crystal & symmetry & theory & dNN(Cu–Cu) [Å] & nearest-neighbour bond length d(Cu–Sb) [Å] & nearest-neighbour bond length d(Sr–Sb) [Å] \\
\hline
SrCu4Sb2 & R-3m, No. 166 & r²SCAN & 2.60 & 2.60 & 3.31 \\